Computed values

According to DFT-r2SCAN, La3Mg4Ge4 in Immm has a G-modulus of 39.2 GPa, a Young's modulus E of 97.0 GPa, a Poisson ratio (ν) of 0.24, a mass per unit volume of 5.07 g/cc, a bulk modulus B of 60.7 GPa and an A^U of 0.31.

At the DFT-r2SCAN level, ScRu4B4 in I4_1/acd, No. 142 shows a principal EFG component Vzz at the Sc site of -2.54 ×10²¹ V/m², a Sc quadrupolar asymmetry parameter ηQ of 0.17, a magnitude of e²qQ/h at the Sc site of 13.5 MHz, a highest nuclear quadrupole resonance frequency of scandium of 2.89 MHz, a principal EFG component Vzz at the Ru site of -6.18 ×10²¹ V/m² and a Ru quadrupolar asymmetry parameter ηQ of 0.70.

According to r2SCAN with HSE06 band edges, F vacancy in tetragonal LaOF in P4/nmm (in the growth that favours it most) (remark: further charges may be stable) has a defect formation energy of the +1 charge state for EF at the valence band edge of -3.99 eV and a defect formation energy of the -1 charge state for EF at the valence band edge of 5.55 eV.

At the DFT-r2SCAN level, Ba2CuIn3 in Cm, No. 8 shows an elastic modulus c11 of 50.3 GPa, an elastic modulus c12 of 25.4 GPa, an elastic modulus c13 of 19.3 GPa, an elastic modulus c22 of 65.1 GPa, an elastic modulus c23 of 23.8 GPa and an elastic modulus c33 of 63.2 GPa.

At the DFT-r2SCAN level, SiP2O7 (0001) in P6_3/m, No. 176 (outermost layer half a layer of Si, subsurface 3 O) shows a surface energy γ of 1.25 J m⁻².

According to DFT-r2SCAN, Sc2MgP2 in P4/mbm has an average Bader volume per Sc atom of 11.3 Å3, an average Bader volume per Mg atom of 8.0 Å3 and an average Bader volume per P atom of 27.5 Å3.

According to DFT-HSE06, BaSrCdAs2 in Cmc2_1, No. 36 has a calculated band gap of 1.25 eV.

According to DFT-r2SCAN, LaBiHfO6 in P312, No. 149 has a bulk modulus B0 of 126 GPa.